Computed values

compound	space group	case	theory	remark	result	lab value
In(IO3)3	P63	-	HSE06	-	theoretical least direct gap 5.03 eV; theoretical band gap with spin-orbit coupling 4.97 eV; theoretical least direct gap with spin-orbit coupling 4.97 eV	-
Ca3Ga5	Cmcm	holes	r2SCAN+SOC	The undoped crystal's own electrons and holes change the coefficient by 10 μV/K or more up to 10²¹ per cm³ at 300 K, up to 10²¹ at 600 K and up to 10²¹ at 900 K, and the second set's often at heavier doping and lower temperature too. Those values hang on the overlap, and on giving electrons and holes the same relaxation time. r2SCAN can close a real gap. HSE06 gives these bands no gap	Seebeck coefficient at 300 K (doping 1e+18 per cm³) 5 μV/K; Seebeck coefficient at 300 K (doping 1e+19 per cm³) 5 μV/K; Seebeck coefficient at 300 K (doping 1e+21 per cm³) 4 μV/K	-
Ac2CeRb3Se6	C2/m	-	r2SCAN+rVV10	-	magnetisation 0.028 T	-
B2Ca3N4	Pm-3m	-	r2SCAN+rVV10	-	formation energy -1.4 eV per atom	B2Ca3N4 (phase not stated): formation enthalpy = -1062.1 kJ/mol (298 K, oxide melt solution calorimetry)
lanthanum oxybromide (LaOBr)	P4/nmm	-	r2SCAN+rVV10	-	energy given off on taking up solid Al 0.00 eV per Al atom; mass that the first step takes up as Al 0.0 %	-
Au2Ca	Imma	-	PBEsol+SOC	-	phonon energy below which half of the resistivity at 77 K lies 5.4 meV	-
CrO24P6Ta3	R3	-	r2SCAN+U	-	electron effective mass 5.40 electron masses	-
OsC3O3Cl2	C2/m	-	r2SCAN+rVV10 shifted to the HSE06 gap	-	onset of direct absorption at 1 per μm 4.21 eV; theoretical onset above band gap 0.18 eV; onset of direct absorption at 10 per μm 4.30 eV; direct absorption at 589 nm 0.00 per μm; efficiency of an ideal solar cell 0.5 μm thick by direct absorption 0.0 %	-